{"compound": "I6InY", "space_group": "C2, #5", "method": "r2SCAN+rVV10 shifted to the HSE06 gap", "long-wavelength limit of the optical refractive index n_∞": 2.20, "optical permittivity ε_opt": 4.84, "index of refraction n for 589 nm light": 2.37, "birefringence in the long-wavelength limit": 0.051, "double refraction for 589 nm light": 0.095, "direct absorption onset at α = 1 μm⁻¹ [eV]": 2.59}
{"compound": "OSn6", "space_group": "P-31m, #162", "method": "PET-OMAD-S (machine-learned potential)", "second-order elastic constant C11 [GPa]": 67.63, "second-order elastic constant C12 [GPa]": 56.23, "second-order elastic constant C13 [GPa]": 51.45, "second-order elastic constant C33 [GPa]": 72.61, "second-order elastic constant C44 [GPa]": 1.80}